{"formula": "Pr4O5Se", "sg": "Pm", "xc": "r2SCAN", "highest piezoelectric coupling k² for thickness-longitudinal vibration [%]": 15.6, "maximum longitudinal piezoelectric constant e33 [C m⁻²]": 3.30, "hydrostatic piezoelectric coefficient dh [pC/N]": 19.7, "largest squared coupling factor of the thickness-shear mode [%]": 18.1}